Calculations on Cs2Gd6N2Te7 (space group C2/m, monoclinic) with r2SCAN+rVV10 yield an average phonon frequency of the Cs atoms of 51 cm⁻¹, an average phonon frequency of the Gd atoms of 110 cm⁻¹, an average phonon frequency of the N atoms of 434 cm⁻¹ and an average phonon frequency of the Te atoms of 95 cm⁻¹.